DFT results

PdRuGe [F-43m]
functional: DFT-PBE
E_form: -0.08 eV atom⁻¹